Computed values

When zinc substituting for bismuth in trirutile-type MgBi2O6 (1 in every 8 substituted) is calculated with vdW-DF (remark: doubtful: it includes the strain energy of another functional's geometry), the substitutional energy is 2.2 eV.
When arsenic substituting for antimony in Ba2Au4Ga3Sb (P-4m2) (1 in every 4 substituted) is calculated with HSE06, the substitutional energy is 0.2 eV.
When zinc substituting for gallium in NbRhCoGa (F-43m) (1 in every 8 substituted) is calculated with r²SCAN, the substitutional energy is 0.5 eV.
We ran HSE06 on cadmium substituting for gallium (site 2 of 3) in Mg2NiGa8 (Cmmm) (1 in every 24 substituted) (remark: doubtful: it includes the strain energy of another functional's geometry) and found that its substitutional energy is 0.1 eV.
When silicon substituting for bismuth in LaPd6Bi (P4/mmm) (1 in every 4 substituted) is calculated with r2SCAN+SOC (remark: doubtful: it includes the strain energy of another functional's geometry), the substitutional energy is -0.4 eV.
We ran SevenNet-0 (machine-learned potential) on bismuth substituting for nickel in V3Ni (Pm-3n) (1 in every 8 substituted) and found that its substitutional energy is 2.8 eV.
We ran PBEsol on scandium substituting for titanium in TiVMo2O6 (R3) (1 in every 4 substituted) (remark: doubtful) and found that its substitutional energy is -0.9 eV.
When Ge substituting for Sn in MoRh6Sn (P4/mmm) (1 in 4) is calculated with HSE06 (remark: doubtful: it includes the strain energy of another functional's geometry), the substitutional energy is 0.2 eV.
When arsenic substituting for tellurium (site 2 of 2) in Ba4SeTe3 (Pmmm) (1 in every 12 substituted) is calculated with PBEsol, the substitutional energy is 2.3 eV.
When germanium substituting for indium in Ni6In2N (Fm-3m) (1 in every 8 substituted) is calculated with MACE-MPA-0 (machine-learned potential), the substitutional energy is -0.2 eV.
When aluminum substituting for arsenic (4-fold site) in Sr2MgRh4As3 (C222) (1 in every 9 substituted) is calculated with HSE06, the substitutional energy is 0.3 eV.
We ran vdW-DF2 on I substituting for Te in GaSiTe4 (I-4) (1 in 20) (remark: doubtful: it includes the strain energy of another functional's geometry) and found that its substitutional energy is -0.8 eV.
When aluminum substituting for germanium in GeSi5 (Pm) (1 in every 8 substituted) is calculated with LDA (remark: doubtful: it includes the strain energy of another functional's geometry), the substitutional energy is 0.5 eV.
When aluminum substituting for tin in Sn2Ge3Si3 (Amm2) (1 in every 8 substituted) is calculated with PET-OMat-S (machine-learned potential), the substitutional energy is -0.1 eV.
When palladium substituting for cobalt in Ti3IrCo2 (P4/mmm) (1 in every 8 substituted) is calculated with PBEsol (remark: doubtful), the substitutional energy is 0.0 eV.
When chlorine substituting for oxygen in La5Si3O (P6_3/mcm) (1 in every 4 substituted) is calculated with SevenNet-l3i5 (machine-learned potential), the substitutional energy is 2.1 eV.